Compound	Space group	Method	Remark	net moment m per formula unit [Bohr magnetons]
Pr3CBr5	P-1, #2	r2SCAN+rVV10	4f moments left out	0.00
NiAgPt2	P4/mmm, #123	GGA-PBEsol	-	1.06
TaCo2	Fd-3m, #227	GGA-PBEsol	-	0.54
mu-Nb6Co7	-	vdW-DF2	-	0.27
KNbO3	R-3, #148	r²SCAN	-	0.00
Fe10CoNi	P-1, #2	HISS	another spin order may be lower	31.34
Li3NiCoMnO6	C2	optB88-vdW	-	1.00
NdBi2O4Cl	P4/mmm, #123	BEEF-vdW	other calculations of this phase find no net moment	3.00
Sr2CuNiO4	P4/mmm, #123	r²SCAN	-	0.00
Sb2TeS5	Cmcm, #63	HSE06+D3	-	0.00
CsNiV3O9	P-6c2, #188	GGA-PBEsol	the magnetic order is undecided	2.00
Tl2OsO5	P63/m	r²SCAN	-	0.00
Sr2Mg17	R-3m	GGA-PBEsol	-	0.00
LiCu6O8	Fm-3m, #225	r²SCAN	the magnetic order is undecided	3.0
Ra2HoSbO6	Fm-3m, #225	r²SCAN	4f moments left out	0.00
Rh4Co5	I4/mmm, #139	r²SCAN	-	13.33
Ba2LaAlO5	Fmmm, #69	r²SCAN	-	0.00
α-quartz GeO2	P3121	r²SCAN	-	0.00
LiEuP4O12	C2/c, #15	r²SCAN	-	6.00
HoTiSi	P4/nmm	r²SCAN	4f moments left out	0.4
LiAuF6	R-3, #148	r²SCAN	-	0.00
BaCuGa	P213, #198	r²SCAN	-	0.00
HgZnCoF6	P-31c	r2SCAN+U	-	0.00
Ca3FeRuS8	R3m	r²SCAN	another spin order may be lower	3.71
pyrochlore Lu2V2O7	-	r²SCAN	-	2.00
Sr4Ta2O9	P-3c1, #165	HSE	-	0.00
CsRbBr2	P4/mmm, #123	r2SCAN+rVV10	-	0.00
NpPd3	P63/mmc	optPBE-vdW	another spin order may be lower	3.39
BrF3	Cmc21, #36	r2SCAN+rVV10	-	0.00
ScAu2FeO4	C2/m, #12	GGA-PBE	-	0.00
MnRh2In	R-3m, #166	r²SCAN	-	0.00
Rb2NiP2	Immm	r²SCAN	the magnetic order is undecided	0.99